Simulation summary

[PBEsol+DMFT] hexagonal Al2FeTa6 (P-62m, no. 189): electronic specific-heat coefficient γ = 14.184 mJ/(mol K²)
[PBEsol+DMFT] HfZrMn4 (F-43m), +1% uniaxial strain along [110], other dimensions held: electronic specific-heat coefficient γ = 54.990 mJ/(mol K²)
[PBEsol+DMFT] monoclinic Fe7ZrHf (Cm, no. 8): electronic specific-heat coefficient γ = 132.48 mJ/(mol K²)
[PBEsol+DMFT] trigonal Ni2LaMgSi2 (P-3m1, no. 164): electronic specific-heat coefficient γ = 9.984 mJ/(mol K²)
[PBEsol+DMFT] tetragonal RuHfSc4 (P4/mmm, no. 123): electronic specific-heat coefficient γ = 17.334 mJ/(mol K²)
[PBEsol+DMFT] orthorhombic Ru2YCP (Cmcm, no. 63): electronic specific-heat coefficient γ = 4.115 mJ/(mol K²)
[PBEsol+DMFT] orthorhombic Cu2Ni3Co3 (Pmm2, no. 25), m/n superlattice, m = 1, n = 1: electronic specific-heat coefficient γ = 137.44 mJ/(mol K²)
[PBEsol+DMFT] cubic Cr2W (Fd-3m, no. 227): electronic specific-heat coefficient γ = 13.503 mJ/(mol K²)
[PBEsol+DMFT] Y2Pd2Pt4Si (C2/m): electronic specific-heat coefficient γ = 6.552 mJ/(mol K²)
[PBEsol+DMFT] Fe2CuAl3 (P4/mmm), (110) surface, 4.1 Å film: electronic specific-heat coefficient γ = 100.86 mJ/(mol K²)
[PBEsol+DMFT] Hf2Ti2CN3 (Pmmm): electronic specific-heat coefficient γ = 7.304 mJ/(mol K²)
[PBEsol+DMFT] tetragonal dinickel boride (Ni2B) (I4/mcm, no. 140): electronic specific-heat coefficient γ = 5.523 mJ/(mol K²)
[PBEsol+DMFT] TaNb (Fd-3m): electronic specific-heat coefficient γ = 6.710 mJ/(mol K²) [observed: Nb0.5Ta0.5 (alloy, Im-3m): Sommerfeld coefficient = 6.53 mJ/(mol K²)]
[PBEsol+DMFT] B2 cobalt aluminide (CoAl): electronic specific-heat coefficient γ = 2.102 mJ/(mol K²)
[PBEsol+DMFT] tetragonal Co5Y2P2 (P4/mmm, no. 123): electronic specific-heat coefficient γ = 24.750 mJ/(mol K²)
[PBEsol+DMFT] orthorhombic MoW2Ta3 (0 1 0) (Cmmm, no. 65), 6.8 Å thin film: electronic specific-heat coefficient γ = 14.622 mJ/(mol K²)
[PBEsol+DMFT] trigonal Al6Cu2CoIr (P3m1, no. 156), [0001]–[1-100] shear strain: +4.5%: electronic specific-heat coefficient γ = 5.79 mJ/(mol K²)
[PBEsol+DMFT] monoclinic Co3Sc6AsP2 (C2, no. 5): electronic specific-heat coefficient γ = 30.38 mJ/(mol K²)
[PBEsol+DMFT] monoclinic Co6Ru (C2/m, no. 12): electronic specific-heat coefficient γ = 61.110 mJ/(mol K²)
[PBEsol+DMFT] tetragonal AuNi2Y3 (P4/mmm, no. 123): electronic specific-heat coefficient γ = 10.992 mJ/(mol K²)
[PBEsol+DMFT] rhombohedral Al4Rh (R-3m, no. 166): electronic specific-heat coefficient γ = 6.965 mJ/(mol K²)
[PBEsol+DMFT] orthorhombic NiCo4 (Immm, no. 71), under biaxial strain of +0.8% in the (100) plane: electronic specific-heat coefficient γ = 82.35 mJ/(mol K²)
[PBEsol+DMFT] tetragonal Ni2ZrSc3 (P4/mmm, no. 123): electronic specific-heat coefficient γ = 17.178 mJ/(mol K²)
[PBEsol+DMFT] hexagonal Sn2Al3RuSc3 (P-62m, no. 189): electronic specific-heat coefficient γ = 7.929 mJ/(mol K²)